Pr2Zr3O8Cl2 in Pbcn, no. 60 | r²SCAN (remark: 4f moments left out) | total spin moment: 0.00 μB per formula unit